First-principles data

PBEsol+D3(BJ) run on tetragonal PbCdS2 [P4/mmm] finished: theoretical E_g = 0.00 eV